First-principles data

Pd$_2$PtAgO$_6$ in Cmmm; PBEsol; conventional cell volume: 227.6 Å³; number of formula units Z: 2
ordered InAs$_{0.5}$Sb$_{0.5}$ in P$\bar{4}$m2; PBE; unit cell volume: 261.3 Å³; number of atoms in the cell: 8
SnCl$_4$ in I$\bar{4}$2m; rVV10; volume of the unit cell: 295.0 Å³; number of atoms in the cell: 10
Sn$_3$TeSe$_5$ in R3; LDA (remark: doubtful: it relaxed to a cell whose proportions differ from the given one's by over 8%); unit cell volume (hexagonal axes, Z = 3): 680.2 Å³
Sr$_3$Ga$_2$O$_6$ in P1; r2SCAN; volume of the unit cell: 534.6 Å³; number of formula units Z: 3
Hf$_2$VS$_3$Se$_3$ in P3m1; r²SCAN+rVV10; volume of the unit cell: 199.1 Å³; number of formula units Z: 1; volume per atom: 22.12 Å³
V$_2$Co$_3$Pd in C2; PET-OMat-S (machine-learned potential); cell volume: 146.7 Å³; number of atoms in the cell: 12; volume per atom: 12.22 Å³
Ta$_6$CN$_5$ in Amm2; r2SCAN; volume of the conventional unit cell: 275.5 Å³; number of formula units Z: 2; volume per atom: 11.48 Å³
BaC$_2$ in C2/m; r2SCAN; unit cell volume: 280.5 Å³; number of atoms in the cell: 12; volume per atom: 23.38 Å³
V$_3$Mn$_2$Rh in P4/mmm; r2SCAN; conventional cell volume (6 atoms): 81.06 Å³
NbVCo$_6$ in R3m; PBE; conventional cell volume (hexagonal axes): 824.4 Å³; number of formula units Z: 9
Ca$_3$Cd in Cmcm; MACE-MPA-0 (machine-learned potential); conventional cell volume (Z = 4): 574.2 Å³
Co in Fm$\bar{3}$m; PBE; unit-cell volume (4 atoms): 43.47 Å³
Sc$_5$AgSe$_6$S$_2$ in R3m; HSE06; cell volume V (hexagonal axes, Z = 3): 1028 Å³
BaHgZn in Pnma; r2SCAN; cell volume V (12 atoms): 340.4 Å³
Ga$_3$SbAs$_2$ in Cmc2$_1$; r²SCAN+rVV10; unit-cell volume (Z = 4): 583.9 Å³; volume per atom: 24.33 Å³
Th$_2$RuZn in Amm2; r2SCAN; cell volume (Z = 2): 190.5 Å³
rock-salt LaAs; PBE+D3(BJ); unit cell volume: 229.4 Å³; number of atoms in the cell: 8; volume per atom: 28.67 Å³
AlV$_2$O$_2$(BO$_3$) in Pbam; r²SCAN+U; conventional cell volume (36 atoms): 337.0 Å³
CoPtGe$_2$Si$_2$ in R$\bar{3}$m; r²SCAN+rVV10; unit cell volume (hexagonal axes): 271.8 Å³; number of formula units Z: 3
RhHgCd in I4/mmm; r2SCAN; volume of the unit cell: 251.9 Å³; number of atoms in the cell: 12; volume per atom: 20.99 Å³
CrGeP$_2$ in I$\bar{4}$2d; PBE; unit cell volume: 324.0 Å³; number of atoms in the cell: 16; volume per atom: 20.25 Å³
Cu$_4$NiAl$_5$ in P4/mmm; HSE06; volume of the unit cell (10 atoms): 128.9 Å³; volume per atom: 12.89 Å³
Ru3Te5 in Cm; r²SCAN+rVV10; cell volume V: 3565 Å³; number of atoms in the cell: 160; volume per atom: 22.28 Å³